Computed values

| compound | symmetry | method | result |
|---|---|---|---|
| BaYAg2 | P4/mmm | DFT (PBEsol) | conventional cell volume (4 atoms) 107.6 Å³; volume per atom 26.90 Å³ |
| Ti<sub>3</sub>Zn<sub>2</sub>In | P4/mmm | r2SCAN meta-GGA | cell volume V 98.68 Å³; number of formula units Z 1 |
| LiSiB | P6<sub>3</sub>mc | r2SCAN+rVV10 | unit cell volume (Z = 2) 61.86 Å³ |
| RbAu<sub>3</sub>Ge | R3m | DFT (PBEsol) | unit cell volume (hexagonal axes, 15 atoms) 358.4 Å³; volume per atom 23.90 Å³ |
| aluminium | - | DFT (PBEsol) | unit cell volume 64.59 Å³; number of atoms in the cell 4 |
| K2TiSi6O15 | Cc | r2SCAN meta-GGA | unit cell volume 1326 Å³; number of atoms in the cell 96 |
| In2GaAsSb2 | P-4m2 | vdW-DF3-opt2 | conventional cell volume 373.8 Å³; number of formula units Z 2; volume per atom 31.15 Å³ |
| Ti<sub>4</sub>V<sub>2</sub>O<sub>9</sub> | Cc | r2SCAN+U | volume of the conventional unit cell (Z = 4) 633.6 Å³ |
| Zr<sub>2</sub>NbCN<sub>2</sub> | P-3m1 | DFT (PBEsol) | unit cell volume 69.78 Å³; number of formula units Z 1; volume per atom 11.63 Å³ |
| MgSi<sub>5</sub> | P4/nmm | r2SCAN meta-GGA | unit cell volume 207.8 Å³; number of atoms in the cell 12 |
| NaBiTe<sub>2</sub> | R-3m | r2SCAN meta-GGA | volume of the unit cell (hexagonal axes, Z = 3) 396.1 Å³; volume per atom 33.01 Å³ |
| Mg4NiO4(OH)2 | P-3 | r2SCAN+U+rVV10 | volume of the unit cell (Z = 3) 337.4 Å³; volume per atom 8.650 Å³ |
| ZrMo3Tc4 | Im-3m | DFT (PBEsol) | volume of the unit cell (Z = 2) 244.2 Å³ |
| TaVSi<sub>2</sub>P<sub>2</sub> | P4mm | r2SCAN meta-GGA | volume of the conventional unit cell 84.94 Å³; number of atoms in the cell 6 |
| FePdB2 | Amm2 | PET-OMat-S (machine-learned potential) | unit cell volume 74.30 Å³; number of formula units Z 2 |
| CaNb<sub>2</sub>F<sub>12</sub> | C2 | r2SCAN+rVV10 | conventional cell volume 424.5 Å³; number of atoms in the cell 30; volume per atom 14.15 Å³ |